Calculated properties

r2SCAN+U run on RbNpSn₂Br₈ [P2/m] finished: volume per atom = 38.1 Å³ per atom